PET-OMat-S (machine-learned potential) predicts that C15 Cr2Zr (Fd-3m, No. 227) has a unit cell volume of 362.4 Å³ and a number of atoms in the cell of 24.

PET-OMat-S (machine-learned potential) gives Ti2Fe7 (Fmmm, No. 69) a cell volume V (Z = 4) of 445.9 Å³.

rev-vdW-DF2 predicts that Ge2Ga2Te5 (P-3m1, No. 164) has a unit cell volume of 244.5 Å³ and a number of atoms in the cell of 9.

r2SCAN gives SrCa3Al4O10 (P1) a unit-cell volume of 209.2 Å³ and a number of formula units Z of 1.

r2SCAN gives Ba2Zn(BO3)2 (C2/m, No. 12) a volume of the conventional unit cell of 277.9 Å³ and a number of formula units Z of 2.

PBEsol gives NiFe (P-6m2, No. 187) a conventional cell volume (Z = 1) of 21.50 Å³.

r2SCAN predicts that Al2V4O13 (C2/m, No. 12) has a unit cell volume (Z = 6) of 1285 Å³ and a volume per atom of 11.27 Å³.

MACE-MPA-0 (machine-learned potential) predicts that Ga3AlN2P2 (Cmm2, No. 35) has a cell volume of 251.4 Å³ and a number of formula units Z of 2.